SnCaO₃ [C2/c] was studied in r2SCAN shifted to the HSE06 gap, where its photon energy at which the direct absorption coefficient reaches 1 μm⁻¹ equals 4.22 eV, its calculated excess of the optical onset over the energy gap equals 0.22 eV, its photon energy at which the direct absorption coefficient reaches 10 μm⁻¹ equals 4.89 eV, its linear absorption coefficient (direct transitions, 589 nm) equals 0.00 per μm and its ideal solar cell efficiency for a 0.5 μm thick absorber with direct absorption only equals 0.0 %.
Ac₂ONF [P3m1] was studied in r2SCAN shifted to the HSE06 gap, where its photon energy at which the direct absorption coefficient reaches 1 μm⁻¹ equals 3.67 eV, its calculated excess of the optical onset over the energy gap equals 0.71 eV, its photon energy at which the direct absorption coefficient reaches 10 μm⁻¹ equals 3.94 eV, its linear absorption coefficient (direct transitions, 589 nm) equals 0.00 per μm and its ideal solar cell efficiency for a 0.5 μm thick absorber with direct absorption only equals 0.8 %.
V₂OF₅ [Pc] was studied in r2SCAN+U shifted to the HSE06 gap, where its photon energy at which the direct absorption coefficient reaches 1 μm⁻¹ equals 2.85 eV, its calculated excess of the optical onset over the energy gap equals 0.19 eV, its photon energy at which the direct absorption coefficient reaches 10 μm⁻¹ equals 3.10 eV, its linear absorption coefficient (direct transitions, 589 nm) equals 0.00 per μm and its ideal solar cell efficiency for a 0.5 μm thick absorber with direct absorption only equals 5.8 %.
Within r2SCAN shifted to the HSE06 gap, ordered Ba₀.₅Sr₀.₅ZnOSe [P3m1] is found to have a photon energy at which the direct absorption coefficient reaches 1 μm⁻¹ of 3.16 eV, a calculated excess of the optical onset over the energy gap of 0.02 eV, a photon energy at which the direct absorption coefficient reaches 10 μm⁻¹ of 3.68 eV, a linear absorption coefficient (direct transitions, 589 nm) of 0.00 per μm and an ideal solar cell efficiency for a 0.5 μm thick absorber with direct absorption only of 3.0 %.
TbSmO₂Se [P3m1] was studied in r2SCAN shifted to the HSE06 gap (remark: 4f levels left out), where its photon energy at which the direct absorption coefficient reaches 1 μm⁻¹ equals 4.10 eV, its calculated excess of the optical onset over the energy gap equals 0.97 eV, its photon energy at which the direct absorption coefficient reaches 10 μm⁻¹ equals 4.73 eV, its linear absorption coefficient (direct transitions, 589 nm) equals 0.00 per μm and its ideal solar cell efficiency for a 0.5 μm thick absorber with direct absorption only equals 0.1 %.
Within r2SCAN shifted to the HSE06 gap, Mg2SiS4 [I-42m] is found to have a photon energy at which the direct absorption coefficient reaches 1 μm⁻¹ of 5.08 eV, a calculated excess of the optical onset over the energy gap of 0.31 eV, a photon energy at which the direct absorption coefficient reaches 10 μm⁻¹ of 5.53 eV, a linear absorption coefficient (direct transitions, 589 nm) of 0.00 per μm and an ideal solar cell efficiency for a 0.5 μm thick absorber with direct absorption only of 0.0 %.
ReK₂Br₆ [C2/m] was studied in r2SCAN+rVV10 shifted to the HSE06 gap, where its photon energy at which the direct absorption coefficient reaches 1 μm⁻¹ equals 3.02 eV, its calculated excess of the optical onset over the energy gap equals 0.37 eV, its photon energy at which the direct absorption coefficient reaches 10 μm⁻¹ equals 3.08 eV, its linear absorption coefficient (direct transitions, 589 nm) equals 0.00 per μm and its ideal solar cell efficiency for a 0.5 μm thick absorber with direct absorption only equals 3.3 %.
NpRbO₄ [P2₁/c] was studied in r2SCAN shifted to the HSE06 gap with spin–orbit coupling, where its photon energy at which the direct absorption coefficient reaches 1 μm⁻¹ equals 3.02 eV, its calculated excess of the optical onset over the energy gap equals 0.23 eV, its photon energy at which the direct absorption coefficient reaches 10 μm⁻¹ equals 3.67 eV, its linear absorption coefficient (direct transitions, 589 nm) equals 0.00 per μm and its ideal solar cell efficiency for a 0.5 μm thick absorber with direct absorption only equals 4.6 %.
V₃LaO₉ [C222₁] was studied in r2SCAN shifted to the HSE06 gap, where its photon energy at which the direct absorption coefficient reaches 1 μm⁻¹ equals 4.32 eV, its calculated excess of the optical onset over the energy gap equals 0.18 eV, its photon energy at which the direct absorption coefficient reaches 10 μm⁻¹ equals 4.75 eV, its linear absorption coefficient (direct transitions, 589 nm) equals 0.00 per μm and its ideal solar cell efficiency for a 0.5 μm thick absorber with direct absorption only equals 0.0 %.
VBiPbO₅ [P1̄] was studied in r2SCAN shifted to the HSE06 gap, where its photon energy at which the direct absorption coefficient reaches 1 μm⁻¹ equals 4.10 eV, its calculated excess of the optical onset over the energy gap equals 0.10 eV, its photon energy at which the direct absorption coefficient reaches 10 μm⁻¹ equals 4.28 eV, its linear absorption coefficient (direct transitions, 589 nm) equals 0.00 per μm and its ideal solar cell efficiency for a 0.5 μm thick absorber with direct absorption only equals 0.0 %.
Within r2SCAN+rVV10 shifted to the HSE06 gap, Rb₂AsI₅ [I4mm] is found to have a photon energy at which the direct absorption coefficient reaches 1 μm⁻¹ of 2.77 eV, a calculated excess of the optical onset over the energy gap of 0.16 eV, a photon energy at which the direct absorption coefficient reaches 10 μm⁻¹ of 2.84 eV, a linear absorption coefficient (direct transitions, 589 nm) of 0.00 per μm and an ideal solar cell efficiency for a 0.5 μm thick absorber with direct absorption only of 7.0 %.
Within r2SCAN+U shifted to the HSE06 gap, Ruddlesden-Popper Fe₂Sr₃O₆ is found to have a photon energy at which the direct absorption coefficient reaches 1 μm⁻¹ of 3.91 eV, a calculated excess of the optical onset over the energy gap of 0.63 eV, a photon energy at which the direct absorption coefficient reaches 10 μm⁻¹ of 4.08 eV, a linear absorption coefficient (direct transitions, 589 nm) of 0.00 per μm and an ideal solar cell efficiency for a 0.5 μm thick absorber with direct absorption only of 0.2 %.
C₆H₁₆Cl₂GeP₂ [C2/c] was studied in r2SCAN+rVV10 shifted to the HSE06 gap, where its photon energy at which the direct absorption coefficient reaches 1 μm⁻¹ equals 4.72 eV, its calculated excess of the optical onset over the energy gap equals 0.04 eV, its photon energy at which the direct absorption coefficient reaches 10 μm⁻¹ equals 4.84 eV, its linear absorption coefficient (direct transitions, 589 nm) equals 0.00 per μm and its ideal solar cell efficiency for a 0.5 μm thick absorber with direct absorption only equals 0.0 %.
NaNdS₂O₈ [P1̄] was studied in r2SCAN shifted to the HSE06 gap (remark: 4f levels left out), where its photon energy at which the direct absorption coefficient reaches 1 μm⁻¹ equals 7.70 eV, its calculated excess of the optical onset over the energy gap equals 0.17 eV, its photon energy at which the direct absorption coefficient reaches 10 μm⁻¹ equals 8.21 eV, its linear absorption coefficient (direct transitions, 589 nm) equals 0.00 per μm and its ideal solar cell efficiency for a 0.5 μm thick absorber with direct absorption only equals 0.0 %.
Within r2SCAN shifted to the HSE06 gap with spin–orbit coupling, Fr₂PoBr₂Cl₄ [I4/mmm] is found to have a photon energy at which the direct absorption coefficient reaches 1 μm⁻¹ of 2.97 eV, a calculated excess of the optical onset over the energy gap of 0.36 eV, a photon energy at which the direct absorption coefficient reaches 10 μm⁻¹ of 2.97 eV, a linear absorption coefficient (direct transitions, 589 nm) of 0.00 per μm and an ideal solar cell efficiency for a 0.5 μm thick absorber with direct absorption only of 4.2 %.
Within r2SCAN shifted to the HSE06 gap, K3Zn2Cl2F5 [I4/mmm] is found to have a photon energy at which the direct absorption coefficient reaches 1 μm⁻¹ of 6.49 eV, a calculated excess of the optical onset over the energy gap of 0.45 eV, a photon energy at which the direct absorption coefficient reaches 10 μm⁻¹ of 7.69 eV, a linear absorption coefficient (direct transitions, 589 nm) of 0.00 per μm and an ideal solar cell efficiency for a 0.5 μm thick absorber with direct absorption only of 0.0 %.